Calculated properties

When Al2GaSb3 in Imm2, No. 44 is calculated with PET-OMAD-S (machine-learned potential), the lowest zone-center optical phonon frequency (negative if imaginary) is 59.55 cm-1, the directionally averaged linear coefficient of thermal expansion (CTE) at 300 K is 4.513 ppm/°C, the Grüneisen coefficient at a temperature of 300 K is 0.503, the constant-pressure heat capacity at 300 K is 138.96 J/(mol K) and the third-law entropy at 298.15 K is 209.22 J/(mol K).